DFT results

compound & symmetry & case & functional & remark & result \\
\hline
ZnAu₂Ba₅ & I4/mcm, tetragonal & - & r2SCAN meta-GGA & - & number of interstitial electrons per formula unit 0.02 \\
RuBi₂O₆ & C2/m, monoclinic & (201̄) surface, terminated by O over O, O and RuO, from the bulk band edges & HSE06 hybrid DFT & - & E_vac − E_VBM 6.69 eV \\
L12 hafnium trialuminide & - & - & r2SCAN meta-GGA & - & mean Hf on-site force constant 186 N/m; mean Al on-site force constant 115 N/m \\
Cmcm InPO₄(011)/R3̄c Fe₂O₃(011̄2) heterostructure & - & - & r2SCAN+rVV10 with HSE06 band edges & - & barrier height for holes going from InPO₄ to Fe₂O₃ -1.18 eV; barrier height for electrons going from Fe₂O₃ to InPO₄ -0.10 eV \\
C₁₅H₁₇ClO & P2₁, monoclinic & - & r2SCAN+rVV10 & - & nearest-neighbour bond length d(C–H) 1.08 Å; nearest-neighbour bond length d(C–O) 1.23 Å; minimum C–C interatomic distance 1.35 Å; nearest-neighbour bond length d(C–Cl) 1.74 Å \\
AuAsS & Cm, monoclinic & - & rVV10 & doubtful & DOS near E_F (about ±0.2 eV) 0.475 states/eV per atom \\
CsRb2InBr3Cl & Pm & - & r2SCAN meta-GGA & - & average electronic part of the relative permittivity 2.840; directionally averaged long-wavelength refractive index 1.685 \\
Al₄Zn₃ & C2/m, monoclinic & - & r2SCAN meta-GGA & - & minimum Zn–Zn interatomic distance 2.56 Å; nearest-neighbour bond length d(Zn–Al) 2.60 Å \\
ordered Mg₀.₇₅Hg₀.₂₅Se & P4̄3m, cubic & - & HSE06 hybrid DFT & - & theoretical density 4.530 g/cm³; average nearest-neighbor distance 2.586 Å; unit cell dimension a 6.001 Å; mean Se–neighbor distance (4 nearest neighbors) 2.599 Å \\
Mn₂SrF₆ & C2/m, monoclinic & - & r2SCAN+U & - & elastic stiffness constant C44 26.4 GPa; elastic stiffness constant C55 30.6 GPa; elastic stiffness constant C66 6.2 GPa; elastic stiffness constant C15 2.3 GPa; elastic stiffness constant C25 5.3 GPa; elastic stiffness constant C35 -10.1 GPa \\
ZnNbTa₂ & P4/mmm, tetragonal & - & r2SCAN meta-GGA & - & optical absorption per unit volume of a small spherical particle in water between 400 and 700 nm 12 μm²/μm³; optical absorption per unit volume of a small spherical particle in water between 700 and 1350 nm 3.9 μm²/μm³ \\
SmKHP₃O₁₀ & P1̄, triclinic & at 300 K & r2SCAN meta-GGA & - & third-order anharmonic force in classically sampled thermal configurations as a percent of the harmonic force 13; four-phonon percentage of the total scattering rate of heat-carrying phonons 15; wave-like tunneling share of κ_L in percent 23 \\
Sc₂Fe₂O₇ & Fd3̄m, cubic & - & r2SCAN+U & - & CIE L* 50; a* 4; CIELAB b* (+ yellow, − blue) -12; chroma C* 12 \\
Zn₃Cu₂Mg₄ & C2/m, monoclinic & - & r2SCAN meta-GGA & metallic, and in good metals electrons carry most of the heat & B/G 1.95; longitudinal wave velocity 4.86 km s⁻¹; transverse speed of sound 2.68 km s⁻¹; average acoustic velocity 2.99 km s⁻¹; Debye temperature (Θ_D) 348 K; minimum lattice thermal conductivity 0.87 W/mK \\
NiFe & Pmmn, orthorhombic & - & r2SCAN meta-GGA & - & nearest-neighbour bond length d(Fe–Ni) 2.44 Å \\
TiIn₂F₆ & P3̄m1, trigonal & - & HSE06 hybrid DFT & - & optical dielectric constant 3.49; n 1.87; optical birefringence 0.091; normal-incidence reflectance below the band gap 0.092; α_e 15.7 Å³ per formula unit \\
ZrLaP₂ & R3̄m, rhombohedral & - & PET-OMat-S (machine-learned potential) & - & incompressibility 97 GPa \\
C15 Laves phase BaPd2 & Fd-3m & - & r2SCAN meta-GGA & - & Im ε_inter at ħω = 3 eV 13; Im ε_inter at ħω = 5 eV 7.5 \\
ordered Sr₀.₅Ca₀.₅TiO₃ & Pmc2₁, orthorhombic & - & r2SCAN meta-GGA & - & elastic stiffness constant C11 310 GPa; elastic stiffness constant C12 120 GPa; elastic stiffness constant C13 101 GPa; elastic stiffness constant C22 290 GPa; elastic stiffness constant C23 65.8 GPa; elastic stiffness constant C33 257 GPa \\
Pt₅Co₄ & I4/mmm, tetragonal & - & PBEsol+DMFT & - & max. long-lived d moment (PM state) 1.221 Bohr magnetons; largest unscreened (instantaneous) d-shell local moment 1.781 Bohr magnetons; quasiparticle mass renormalisation 2.482 \\
Al₂RhTi₆ & P6̄2m, hexagonal & - & r2SCAN meta-GGA & - & d ln M/d ln V 4.55; K 121 GPa \\
delafossite copper aluminum oxide & R3̄m, rhombohedral & native O interstitial & r2SCAN with HSE06 band edges & - & number of unpaired electrons per defect of charge +1 1; number of unpaired electrons per defect of charge 0 2; number of unpaired electrons per defect of charge -1 1; number of unpaired electrons per defect of charge -2 0.00 \\
GaNaTe₂ & I4/mcm, tetragonal & - & r2SCAN+rVV10 & - & energy separation ΔE to the next valence band 0.21 eV \\
GaPdY & P6̄m2, hexagonal & - & r2SCAN meta-GGA & - & reflectance at a wavelength of 450 nm 45 %; reflectance at a wavelength of 550 nm 64 %; reflectance at a wavelength of 633 nm 65 %; reflectance at a wavelength of 650 nm 65 % \\